| compound | space group | system | theory | remark | result |
|---|---|---|---|---|---|
| fcc Ir | No. 225 | - | PBEsol with spin–orbit coupling | - | ω_log 18 meV; α²F(ω)/ω-weighted RMS phonon energy 19 meV; product λ⟨ω²⟩ of electron-phonon coupling strength and mean-square phonon energy 140 meV²; λ-weighted median phonon energy 18 meV; phonon cutoff energy 24 meV |
| Ba4B2ON4 | No. 64 | O-site vacancy, in the growth environment that most promotes this defect | r2SCAN with HSE06 band edges | further charges may be stable | E_f(q = +2, EF = E_VBM) -4.12 eV; E_f(q = +1, EF = E_VBM) -2.28 eV; E_f(q = 0, EF = E_VBM) 0.94 eV |
| V2MgBr6 | No. 12 | - | r2SCAN+U+rVV10 shifted to the HSE06 gap | - | n(589 nm) at 29° from the a axis 1.91; n(589 nm) at 45° from c 1.97; n (λ = 589 nm, E at 9° to b) 1.97 |
| PuRbBr5 | No. 15 | - | r2SCAN+rVV10 | - | separation of the two highest valence bands in the VBM spin channel 0.00 eV |
| Tl2Cu3Se6O18 | No. 2 | - | r2SCAN+U | - | highest zone-centre vibrational wavenumber excluding the longitudinal-optical (LO) shift 822 1/cm; strongest IR peak intensity normalized to the sum of all IR intensities 16 %; integrated intensity of the strongest infrared band 2540 km/mol per formula unit; volume-normalized sum of all IR mode intensities 37.14 km/mol per Å³ |
| W2InNaO8 | No. 13 | - | r2SCAN | - | lattice vibrational free energy at 50 K 70 meV/atom; lattice vibrational free energy at 100 K 68 meV/atom; lattice vibrational free energy at 200 K 59 meV/atom; lattice vibrational free energy at 298 K 42 meV/atom; lattice vibrational free energy at 600 K -45 meV/atom; lattice vibrational free energy at 1000 K -215 meV/atom |
| CuPdAsO | No. 129 | (001) biaxial strain, ε = +0.75% | r2SCAN | - | density of states within about 0.2 eV of the Fermi energy 0.528 states/eV per atom; strain energy 1.012 meV/atom; avg. in-plane stress (+ = tension) 1.538 GPa |
| Pd2HfLa | No. 123 | - | r2SCAN | - | bare intraband plasma frequency ħω_p 4.98 eV; lowest principal unscreened plasma frequency 3.76 eV; ħω of the lowest plasmon 11.55 eV; plasmonic FOM (−Re ε/Im ε) at 633 nm 0.24; percentage of solar radiation absorbed by an opaque slab 42 %; light transmittance τv of a 10 nm layer 35 % |
| tetragonal CeC2 | I4/mmm | - | r2SCAN | - | bulk modulus B0 82 GPa |
| Y2CH2 | No. 164 | electrons in the conduction band | r2SCAN with spin–orbit coupling | The undoped crystal's own electrons and holes change the coefficient by 10 μV/K or more up to 10²¹ per cm³ at 300 K, up to 10²¹ at 600 K and up to 10²¹ at 900 K, and the second set's often at heavier doping and lower temperature too. Those values hang on the overlap, and on giving electrons and holes the same relaxation time. r2SCAN can close a real gap. HSE06 gives these bands no gap | Seebeck coefficient at 900 K and a carrier concentration of 1e+18 cm⁻³ -45 μV/K; Seebeck coefficient at 900 K and a carrier concentration of 1e+19 cm⁻³ -46 μV/K; Seebeck coefficient at 900 K and a carrier concentration of 1e+20 cm⁻³ -54 μV/K; Seebeck coefficient at 900 K and a carrier concentration of 1e+21 cm⁻³ -77 μV/K |
| Zn9Pd2Y3 | No. 71 | - | r2SCAN | - | Vzz(Pd) 6.07 ×10²¹ V/m²; palladium electric field gradient (EFG) asymmetry parameter 0.82; magnitude of the Pd quadrupole coupling constant 96.8 MHz; highest pure quadrupole resonance frequency of palladium 26.4 MHz |
| Ga3Pt4La2As | No. 115 | - | r2SCAN | - | calculated density 11.4 g/cm³ |